DFT results

Calculations on orthorhombic Al5As2PSe3 [Pmm2] with r2SCAN yield a constant-volume heat capacity (Cv, 50 K) of 62 J/(mol K), a constant-volume heat capacity (Cv, 100 K) of 130 J/(mol K), a constant-volume heat capacity (Cv, 200 K) of 209 J/(mol K), a constant-volume heat capacity (Cv, 298 K) of 241 J/(mol K), a constant-volume heat capacity (Cv, 600 K) of 265 J/(mol K) and a constant-volume heat capacity (Cv, 1000 K) of 271 J/(mol K).

With PBEsol+DMFT, we obtain for rhombohedral Ti2PSe2 [R-3m] an electronic specific heat coefficient of 5.705 mJ/(mol K²).

With r2SCAN, we obtain for Co3Sn2 with gold occupying 1 out of 12 cobalt sites a volume change on formation from the elements of -11.0 %, a heat of formation (ΔH_form) of 0.0343 eV/atom and an E(compound) − E(competing phases) of 0.067 eV/atom.

Calculations on cubic manganese iridium silicide Mn2IrSi [F-43m] with r2SCAN yield a distance to the convex hull of 148 meV/atom, a cohesive energy (E_coh) of 4.98 eV per atom, an electronic density of states at the Fermi level N(E_F) of 0.62 per eV per atom, a bare linear specific-heat coefficient γ_b of 5.84 mJ/(mol K²), a calculated density of 10.34 g cm⁻³ and a ΔE_f with SOC of -0.417 eV per atom.